First-principles data

With DFT (r2SCAN), we obtain for MnZn2 [I41/amd] a bulk modulus of 88 GPa.
Calculations on Cs2POF5 [I4mm] with SevenNet-l3i5 (machine-learned potential) yield a bulk modulus of 16 GPa.
Calculations on hexagonal Sc6NiSe2 [P-62m] with DFT (r2SCAN) yield a bulk modulus of 81 GPa.
Calculations on triclinic K11Bi5O12 [P1] with r2SCAN+rVV10 yield a bulk modulus of 32 GPa.
With DFT (r2SCAN), we obtain for rhombohedral Pb4Ir3WO14 [R-3m] a bulk modulus of 163 GPa.
With r2SCAN+rVV10, we obtain for C7H7NO6Zn [C2/c] a bulk modulus of 35 GPa.
Calculations on monoclinic ordered Sn0.1Si0.9 [P2_1] with DFT (r2SCAN) yield a bulk modulus of 89 GPa.
Calculations on Y2Sc4S9 [P-3c1] with DFT (r2SCAN) yield a bulk modulus of 82 GPa.
Calculations on Sr3Ga3Si2 [Cmcm] with DFT (r2SCAN) yield a bulk modulus of 48 GPa.
With DFT (r2SCAN), we obtain for trigonal BaYPt2Zn2 [P-3m1] a bulk modulus of 72 GPa.
Calculations on orthorhombic CaLaSb4 [Cmmm] with r2SCAN+rVV10 yield a bulk modulus of 52 GPa.
With r2SCAN+rVV10, we obtain for orthorhombic BaMnS2 [Cmcm] a bulk modulus of 52 GPa.